First-principles data

formula & symmetry & functional & energy above hull (E$_{hull}$) [meV atom⁻¹] & cohesive energy (E$_{coh}$) [eV/atom] & ρ [g cm⁻³] & heat of formation with spin-orbit effects included [eV/atom] \\
\hline
Ba$_{3}$Bi$_{2}$ & R$\bar{3}$c, no. 167 & r²SCAN+rVV10 & 108 & 3.42 & 5.18 & -1.060 \\